DFT results

Formula & Symmetry & Theory & Remark & Result \\
\hline
SrCuO6I & P312 & DFT-PBEsol & - & cell volume (Z = 1) 122.7 Å³ \\
Fe5Na3O9 & P2_1, no. 4 & r2SCAN+U & - & unit cell volume (34 atoms) 476.3 Å³ \\
MnO6Sr2Ti & P4/mmm, no. 123 & PET-OMat-S (machine-learned potential) & not the ground state & volume of the conventional unit cell 119.5 Å³; number of atoms in the cell 10; volume per atom 11.95 Å³ \\
AlB2F2Li2 & R3m, no. 160 & DFT-PBE & - & volume of the conventional unit cell (hexagonal axes) 200.8 Å³; number of atoms in the cell 21 \\
CoGeZn & Amm2, no. 38 & DFT-PBEsol & - & unit cell volume 171.5 Å³; number of formula units Z 4 \\
C8H5CrNO3 & P21/c & r2SCAN+rVV10 & - & conventional cell volume 778.3 Å³; number of atoms in the cell 72 \\
Ge2InSb3Te4Se4 & Cm & PET-OMAD-S (machine-learned potential) & - & conventional cell volume (Z = 2) 783.3 Å³ \\
MoO5S & P-1, no. 2 & r2SCAN+U & - & unit cell volume (Z = 2) 175.8 Å³ \\
Mg3Mo7O24 & Pc, no. 7 & r2SCAN+U & - & unit cell volume (Z = 2) 1171 Å³; volume per atom 17.22 Å³ \\
CdO2Zn & P-6m2, no. 187 & HSE12s & - & volume of the unit cell 54.18 Å³; number of formula units Z 1; volume per atom 13.54 Å³ \\
MgSe & P63/mmc & DFT-r2SCAN & - & unit-cell volume 98.44 Å³; number of atoms in the cell 4 \\
MgSr2Zn & Fm-3m, no. 225 & DFT-PBEsol & - & unit cell volume 503.8 Å³; number of formula units Z 4 \\